Calculated properties

LaSiO3F (P-62c, no. 190) by r²SCAN => average self-force constant of La 200 N/m, average self-force constant of Si 741 N/m, average self-force constant of O 308 N/m, average self-force constant of F 90 N/m
SrNiSO6 (P312, no. 149) by r²SCAN => density 4.415 g/cm³, average nearest-neighbor distance ⟨dNN⟩ 1.775 Å, a 4.707 Å, cell length c 5.379 Å, S-site bond length averaged over the 6 nearest neighbours 1.660 Å
Zr4TaN4 (I4/m), +1% biaxial strain in the (001) plane by r²SCAN => mean density of states in a window of roughly ±0.2 eV centred on EF 0.303 states/eV per atom, E_strained − E_unstrained 4.525 meV/atom, half-trace of the in-plane stress tensor (compression negative) 5.595 GPa
Fe7Co8Sn (I4/mmm, no. 139) by r²SCAN+DMFT at 600 K with a fixed double counting => magnetic-ion character at the poorer band edge in DMFT, set to 0 if gapless or if a wide band determines the gap 0.00 %, DMFT average long-lived local moment per Fe atom 2.45 μ_B